DFT results

When monoclinic Cd₄SeTe₃ (Cm, monoclinic) is calculated with r²SCAN, the unit cell volume (16 atoms) is 538.0 Å³. When tetragonal F₄Pb (I4/mmm, tetragonal) is calculated with r²SCAN+rVV10, the unit cell volume (10 atoms) is 141.2 Å³.